AuIr2Zr (space group No. 123) was studied in LAK, where its unit-cell volume equals 67.12 Å³ and its number of atoms in the cell equals 4.
In2BAsSb2 (space group P3m1) was studied in DFT (LDA), where its unit-cell volume equals 154.5 Å³ and its number of formula units Z equals 1.
RuSeTeTi6 (space group No. 189) was studied in DFT-r2SCAN, where its unit-cell volume (18 atoms) equals 304.9 Å³.
SrLa3Cu4O10 (space group Pm) was studied in DFT-r2SCAN, where its unit-cell volume equals 222.3 Å³ and its number of atoms in the cell equals 18.